Calculated properties

Task: estimate the r2SCAN+U result for orthorhombic FeSb(P$_{2}$O$_{7}$)$_{2}$ (#33).
Answer: m*$_{h}$,a 20 mₑ